Calculated properties

LiMgCd4Zn5InS12 (P2/m) | r2SCAN+rVV10 | modulus of rigidity 20 GPa | elastic modulus 53 GPa
Ag3Al5Se9 (Pna2_1) | r2SCAN+rVV10 | modulus of rigidity 17 GPa | elastic modulus 45 GPa
BaRu6O12 (P4/n) | r²SCAN | modulus of rigidity 52 GPa | elastic modulus 139 GPa
Sc8P3NS3 (R-3m) | r²SCAN | modulus of rigidity 68.1 GPa | elastic modulus 165 GPa | Poisson's ratio 0.21 | volumetric mass density 3.38 g/cc | incompressibility K 96.3 GPa | universal anisotropic index 0.37
C10H14MnO9 (P-1) | r2SCAN+rVV10 | modulus of rigidity 12.9 GPa | elastic modulus 33.2 GPa | Poisson's ratio 0.29 | volumetric mass density 1.90 g/cc | incompressibility K 21.4 GPa | universal anisotropic index 3.5
Sr2MnTiO6 (P4/mmm) | r2SCAN+U | modulus of rigidity 125 GPa | elastic modulus 308 GPa | Poisson's ratio 0.23 | volumetric mass density 5.42 g/cc | incompressibility K 188 GPa | universal anisotropic index 0.00
ScZr2Ni4Ge4 (Immm) | r²SCAN | modulus of rigidity 91.2 GPa | elastic modulus 229 GPa | Poisson's ratio 0.26 | volumetric mass density 7.58 g/cc | incompressibility K 156 GPa | universal anisotropic index 0.07
Sr3Si5 (Cmcm) | r²SCAN | modulus of rigidity 33.1 GPa | elastic modulus 80.4 GPa | Poisson's ratio 0.21 | volumetric mass density 3.42 g/cc | incompressibility K 46.7 GPa | universal anisotropic index 0.09
Hg5SeS4 (P3m1) | r2SCAN+rVV10 | modulus of rigidity 12.8 GPa | elastic modulus 35.9 GPa | Poisson's ratio 0.40 | volumetric mass density 7.65 g/cc | incompressibility K 59.3 GPa | universal anisotropic index 0.36
Li2O (P-3) | r²SCAN | modulus of rigidity 57 GPa | elastic modulus 140 GPa; vs experimental value: Li2O (Fm-3m): Young's modulus 140 GPa (ceramic)
SrAgGe2 (Pnma) | r²SCAN | modulus of rigidity 31 GPa | elastic modulus 80 GPa
inverse spinel Mg2TiO4 (Imma) | r²SCAN | modulus of rigidity 79 GPa | elastic modulus 204 GPa